DFT results

crystal; space group; system; theory; remark; result
tetragonal Y2ZrGaN; P4/mmm; -; r2SCAN; -; "electrons per atom (filled shells, Ga 4p) 2.5; band centre from the Fermi level (filled shells, Ga 4p) -1.97 eV; electrons per atom (filled shells, N 2p) 4.1; band centre from the Fermi level (filled shells, N 2p) -4.45 eV"
hexagonal LuAl3C3; P6_3/mmc; p-type transport; r2SCAN with spin–orbit coupling; The undoped crystal's own electrons and holes change the coefficient by 10 μV/K or more up to 10¹⁹ per cm³ at 600 K and up to 10²⁰ at 900 K, and the second set's often at heavier doping and lower temperature too. Those values, of which some even have their sign reversed, hang on the gap, and on giving electrons and holes the same relaxation time. r2SCAN usually makes a gap too narrow. HSE06 gives these bands a gap of 0.70 eV; "Seebeck coefficient at 300 K (doping 1e+18 per cm³) 400 μV/K; Seebeck coefficient at 300 K (doping 1e+19 per cm³) 216 μV/K; Seebeck coefficient at 300 K (doping 1e+20 per cm³) 72 μV/K"
hexagonal FrMnCl3; P6_3/mmc; -; r2SCAN+U+rVV10; -; "field gradient Vzz (Fr) 7.34 ×10²¹ V/m²; field gradient's asymmetry (Fr) 0.00; field gradient Vzz (Mn) -0.46 ×10²¹ V/m²; field gradient's asymmetry (Mn) 0.00; quadrupole coupling size (Mn) 3.67 MHz; highest NQR line (Mn) 1.10 MHz"
orthorhombic CoAl6; Cmcm; (111) surface, spin-unpolarized; r2SCAN; -; surface energy 1.0 J/m2
orthorhombic AgCrZrS4; Imma; -; r2SCAN with spin–orbit coupling; -; "magnetic anisotropy constant 0.024 MJ/m³; magnetic anisotropy energy 0.021 meV per magnetic atom"
orthorhombic FeCo2; Cmmm; -; r2SCAN; -; "states at the Fermi level per eV per atom of its element (Fe 3d) 0.49; states at the Fermi level per eV per atom of its element (Co 3d) 0.62"
orthorhombic ZnNiGaO4; Imma; Au replacing Zn, 1/4 substitution; r2SCAN; -; "lattice constant a 5.898 Å; lattice constant b 5.866 Å; lattice constant c 8.354 Å; mean distance from the doped site to its 4 nearest neighbours 2.128 Å; change in volume per atom 2.828 %"
orthorhombic Ba3Pt2Cu; Pnma; -; r2SCAN; -; formation energy -0.6 eV/atom